Computed values

We ran DFT (r2SCAN) on HfBe5 (space group No. 191) and found that its vibrational entropy at 50 K is 4.8 J/(mol K), its vibrational entropy at 100 K is 17.4 J/(mol K), its vibrational entropy at 200 K is 48.6 J/(mol K), its vibrational entropy at 298 K is 82.8 J/(mol K), its vibrational entropy at 600 K is 166.2 J/(mol K) and its vibrational entropy at 1000 K is 237.6 J/(mol K).